Simulation summary

Task: estimate the r2SCAN result for hexagonal HfCuGa (P63/mmc).
Answer: E_form -0.42 eV/atom

Task: estimate the AM05 result for tetragonal Cu2CdTiS4 (I-42m).
Answer: volume per atom 19.9 Å³/atom